* trigonal MgMnAsO6 (space group P-31c, no. 163), evaluated at temperature T = 600 K: r2SCAN+U frequency at 50% cumulative lattice thermal conductivity for 100 nm grains 115 cm^-1, frequency at 90% cumulative lattice thermal conductivity for 100 nm grains 230 cm^-1
* rhombohedral NaGaO2 (space group R-3m, no. 166), evaluated at temperature T = 600 K: DFT-r2SCAN frequency at 50% cumulative lattice thermal conductivity for 100 nm grains 138 cm^-1, frequency at 90% cumulative lattice thermal conductivity for 100 nm grains 306 cm^-1